Compound  Symmetry  Functional  Remark  Result
Fe₂Ni  Cmme, No. 67  optB86b-vdW  another spin order may be lower  total magnetic moment 5.15 μB per formula unit
MgMn₁₉O₂₀  Pm, No. 6  r2SCAN+U  -  net magnetic moment 5.00 μB per formula unit
HfMoCo2Si2  Pmc21  r2SCAN+rVV10  the magnetic order is undecided  magnetic moment 0.00 μB/formula unit
Sc₂HfTiIr₄  P4/mmm, No. 123  DFT-r2SCAN  -  magnetic moment 0.00 μB per formula unit